Calculations on perovskite-type SmRh3B with PBEsol+SOC yield a magnetic moment of 4.72 μB per formula unit.
With r2SCAN meta-GGA, we obtain for monoclinic V7Mn6Fe2 (P2/m, No. 10) (remark: the magnetic order is undecided) a magnetic moment of 8.48 μB per formula unit.
With r²SCAN+rVV10, we obtain for monoclinic Rh3SbTe5 (Cm, No. 8) a net moment of 0.00 μB/formula unit.
Calculations on monoclinic K3CdF6 (P2_1/c, No. 14) with r2SCAN meta-GGA yield a magnetic moment of 1.0 μB/formula unit.
Calculations on hexagonal Li8FeO5F (P6_3, No. 173) with PBE+U yield a net moment per formula unit of 0.00 μB.
Calculations on rhombohedral Cs4CaI6 (R-3c, No. 167) with r²SCAN+rVV10 yield a magnetic moment of 0.00 μB per formula unit.
With r²SCAN+U, we obtain for triclinic Mg8V5O16 (P-1, No. 2) a total spin moment of 0.00 μB per formula unit.
Calculations on Bi7Te (Pnnm) with r²SCAN+rVV10 yield a net moment per formula unit of 0.00 μB.
Calculations on Fe3CoCr8O16 (P-4m2) with PBE+U (remark: another spin order may be lower) yield a magnetic moment of 8.99 μB per formula unit.
With r2SCAN meta-GGA, we obtain for monoclinic GdO(OH) (P2_1/m, No. 11) a net magnetic moment of 0.00 μB per formula unit.
Calculations on 2H-CuAlO2 (P63/mmc) with DFT (PBE) yield a total magnetic moment per formula unit of 0.00 μB.
Calculations on cubic TmPd2Sb (Fm-3m, No. 225) with DFT (PBE) (remark: 4f moments left out) yield a total magnetic moment per formula unit of 0.00 μB.
With optB86b-vdW, we obtain for rhombohedral Sc2CBr2 (R-3m, No. 166) a total magnetic moment per formula unit of 0.00 μB.
With r2SCAN meta-GGA, we obtain for orthorhombic CuNi3O6 (Cmmm, No. 65) a net moment per formula unit of 0.97 μB.
Calculations on triclinic Sn7Nb12O44 (P-1, No. 2) with PBE0 yield a total magnetic moment of 0.00 μB/formula unit.
With HSE06 hybrid DFT, we obtain for trigonal RbCrVCl6 (P312, No. 149) (remark: another spin order may be lower) a magnetic moment per formula unit of 6.00 μB.